DFT results

When AlGa3P3As (space group Amm2) is calculated with PET-OMat-S (machine-learned potential), the cell volume V is 344.7 Å³ and the number of formula units Z is 2.
We ran r2SCAN meta-GGA on Sr₃TiFe₂O₉ (space group P4/mmm, tetragonal) and found that its cell volume V is 173.0 Å³ and its number of formula units Z is 1.
When YMo4Cu3O12 (space group Im-3) is calculated with DFT (PBEsol), the cell volume V (Z = 2) is 421.4 Å³.
We ran PBE+D3(BJ) on CdZnP₂S₆ (space group C2, monoclinic) and found that its cell volume V is 408.3 Å³ and its number of formula units Z is 2.
We ran r2SCAN meta-GGA on Ni₁₂Ga₆Si (space group R3̄, rhombohedral) and found that its cell volume V (hexagonal axes) is 648.7 Å³ and its number of formula units Z is 3.
We ran Stillinger-Weber (force field) on HgZnSeTe (space group P3m1, trigonal) and found that its cell volume V is 112.9 Å³, its number of formula units Z is 1 and its volume per atom is 28.22 Å³.
We ran r2SCAN meta-GGA on InAlN₂ (space group P6̄m2, hexagonal) and found that its cell volume V is 50.45 Å³, its number of formula units Z is 1 and its volume per atom is 12.61 Å³.
When lanthanum calcium oxoborate (space group Cm, monoclinic) is calculated with LAK, the cell volume V (Z = 2) is 471.6 Å³.
We ran r2SCAN+rVV10 on Nb₃Se₂S₄ (space group C2/m, monoclinic) and found that its cell volume V is 367.7 Å³ and its number of formula units Z is 2.
When Ba₂MgHgAs₄ (space group I4̄m2, tetragonal) is calculated with DFT (PBEsol), the cell volume V is 416.2 Å³, the number of formula units Z is 2 and the volume per atom is 26.01 Å³.
When Mg₂ZnO₃ (space group P3̄m1, trigonal) is calculated with r2SCAN meta-GGA, the cell volume V (Z = 1) is 56.64 Å³.
When Ni3Se4 (space group R-3m) is calculated with rev-vdW-DF2, the cell volume V (hexagonal axes, 21 atoms) is 360.2 Å³.